Computed values

When MgHf (Pmmn) is calculated with r²SCAN, the mean Bader charge (Hf) is -0.82 e.